crystal	space group	case	theory	result
LaAuGe	#187	-	DFT (r2SCAN)	Drude plasma energy ħΩ_p 2.93 eV; RMS Fermi velocity 3.45 ×10⁵ m/s; product of electrical resistivity ρ and carrier mean free path λ 25.0 ×10⁻¹⁶ Ω m²; smallest intraband plasma frequency 2.58 eV; largest principal plasma frequency 3.10 eV; best-axis ρλ 20.4 ×10⁻¹⁶ Ω m²
HgZn₃Se₄	#215	-	optB86b-vdW	formation energy -0.52 eV atom⁻¹
NaAcTe₂	#194	-	DFT-PBEsol	hole effective mass m_h* harmonically averaged over directions 0.512 m0; arithmetic mean of the Voigt and Reuss shear moduli 9.24 GPa; isotropic Young's modulus in the Voigt–Reuss–Hill (VRH) scheme 24.90 GPa; elastic stiffness constant C11 50.81 GPa; elastic stiffness constant C12 17.33 GPa
CeCoSb2	P4/nmm	+1.6% biaxial strain in the (110) plane	DFT-PBEsol	strain component in the direction normal to (110) -0.766 %